First-principles data

With GGA-PBE, we obtain for orthorhombic Co6MoTa (Amm2, orthorhombic) a volume of the unit cell (16 atoms) of 187.9 Å³.
Calculations on CuAu-ordered InGaSb2 (P-4m2) with LDA yield a unit cell volume of 122.8 Å³ and a number of atoms in the cell of 4.